compound	symmetry	case	theory	result
trigonal Hf₂TiSiC₄	P3m1, no. 156	-	PBEsol	mean atomic volume 14 Å^3/atom
HgZnSTe	I212121	-0.75% uniaxial strain along [001]	PBEsol	mean atomic volume 26 Å^3/atom
hexagonal InGaO3	P63/mmc	Mg on Ga's site, in the growth that favours it most	r2SCAN with HSE06 band edges	defect formation energy ΔHD,q (q = +1, EF = EV) 1.67 eV; defect formation energy ΔHD,q (q = 0, EF = EV) 1.82 eV; defect formation energy ΔHD,q (q = -1, EF = EV) 3.08 eV
monoclinic CeHg₂I₈	C2/m, no. 12	-	r2SCAN+rVV10	average Ce Bader charge 1.85 e; average Hg Bader charge 0.42 e; average I Bader charge -0.34 e
orthorhombic YPt₂Si	Pnma, no. 62	-	r2SCAN	small-sphere absorption in water over the 400–700 nm range 14 μm²/μm³; small-sphere absorption in water over the 700–1350 nm range 5.1 μm²/μm³
orthorhombic Y₆Cu₅Al	Cmmm, no. 65	-	r2SCAN	unscreened plasma energy of the conduction electrons 3.36 eV; lowest principal unscreened plasma frequency 3.20 eV; lowest volume plasmon energy Ep 12.21 eV; quasi-static Q_LSPR (−ε1/ε2) at 633 nm 0.17; percentage of solar radiation absorbed by an opaque slab 43 %; visible light transmittance of a 10 nm film 40 %
CdC2H3PO3·H2O	Pmn21	-	r2SCAN+rVV10 and r2SCAN	Raman shift of the strongest line 72 cm⁻¹; percentage of the total Raman spectral area in the strongest line 14; scattering efficiency of the most intense Raman band 110 ×10⁻⁹ per cm per sr; summed Raman efficiency ΣS_i (all peaks) 770 ×10⁻⁹ per cm per sr; average electronic dielectric constant 2.80
orthorhombic Ca₂MgAs₂	Cmc2₁, no. 36	-	HSE06 + spin-orbit coupling	electrical conductivity per relaxation time σ/τ of the undoped material at 900 K 7.1e-05 ×10¹⁸ per Ω m s
cubic CoIrCuSi	F4̄3m, no. 216	-	r2SCAN	mean atomic volume 12 Å^3/atom
Hf2Ti2Nb3	R-3m	-	r2SCAN	resistivity–mean free path product along the worst axis 16.4 ×10⁻¹⁶ Ω m²
rhombohedral Sr₂CaCu₉	R3̄m, no. 166	-	r2SCAN	average Sr Bader charge 1.21 e; average Ca Bader charge 1.40 e; average Cu Bader charge -0.42 e
monoclinic TcO₃Cl	P2₁/c, no. 14	-	r2SCAN+rVV10	energy offset between the first and second valence bands 0.00 eV